Computed values

Within r2SCAN (on a learned potential's structures, which DFT didn't relax again where its forces were small, with any size correction from that potential's own relaxations), HfGeO4 in I41/a (ion: Cu, by: interstitial, directions: 1) (remark: here with no correction for the supercell's size) is found to have a migration energy E<sub>m</sub> of Cu_i along the easiest route of 0.77 eV.

BaLa2O4 in Pnma was studied in r2SCAN (on a learned potential's structures, which DFT didn't relax again where its forces were small, with any size correction from that potential's own relaxations), where its migration energy E<sub>m</sub> of Cu_i along the easiest route equals 1.20 eV.